Crystal & Symmetry & Case & Method & Remark & Result \\
\hline
Hg2As3Br & C2/c & Se on Br's site, in the growth that favours it most & r²SCAN+rVV10 with HSE06 band edges & - & formation energy at the VBM for charge state +1 0.50 eV; formation energy at the VBM for charge state 0 1.17 eV; formation energy at the VBM for charge state -1 1.45 eV \\
ordered Ga$_{0.875}$Al$_{0.125}$As & F-43m & vacant arsenic site, 16e position (0.88, 0.88, 0.88), grown under conditions most conducive to this defect & r²SCAN with HSE06 band edges & further charges may be stable & formation energy at the VBM for charge state -3 5.94 eV \\
wurtzite beryllium selenide & P6$_3$mc & vacant beryllium site, in the growth regime where the defect forms most readily & r²SCAN with HSE06 band edges & further charges may be stable & formation energy at the VBM for charge state +2 2.81 eV; formation energy at the VBM for charge state -1 2.64 eV; formation energy at the VBM for charge state -2 4.09 eV \\
Na$_3$BP$_2$ & P2$_1$/c & silicon substituting for boron, in the growth regime where the defect forms most readily & r²SCAN with HSE06 band edges & - & formation energy at the VBM for charge state +1 0.85 eV; formation energy at the VBM for charge state 0 1.78 eV; formation energy at the VBM for charge state -1 3.31 eV; formation energy at the VBM for charge state -2 5.96 eV; formation energy at the VBM for charge state -3 9.34 eV \\
InBiBa$_2$S$_5$ & Cmc2$_1$ & vacant indium site, in the growth regime where the defect forms most readily & r²SCAN+rVV10 with HSE06 band edges & further charges may be stable & formation energy at the VBM for charge state +3 -0.23 eV; formation energy at the VBM for charge state +1 0.61 eV; formation energy at the VBM for charge state 0 1.96 eV; formation energy at the VBM for charge state -1 2.43 eV; formation energy at the VBM for charge state -3 4.94 eV \\
Ag$_3$RbS$_2$ & C2/m & cadmium substituting for silver, 4i site, fractional coordinates 0.4, 0, 0.35, growth regime where this defect forms most readily & r²SCAN with HSE06 band edges & - & formation energy at the VBM for charge state +1 -0.19 eV; formation energy at the VBM for charge state 0 0.93 eV; formation energy at the VBM for charge state -1 2.59 eV \\
SiSeS & Cmmm & fluorine substituting for sulfur, in the growth regime where the defect forms most readily & r²SCAN+rVV10 with HSE06 band edges & - & formation energy at the VBM for charge state +1 0.39 eV; formation energy at the VBM for charge state 0 1.52 eV; formation energy at the VBM for charge state -1 3.04 eV \\
magnesium boron nitride (Mg$_3$BN$_3$) & P4/mmm & aluminum substituting for magnesium, at (0, 0, 0) on Wyckoff site 1a, growth optimized to form this defect & r²SCAN with HSE06 band edges & - & formation energy at the VBM for charge state +1 -0.56 eV; formation energy at the VBM for charge state 0 0.67 eV; formation energy at the VBM for charge state -1 2.04 eV \\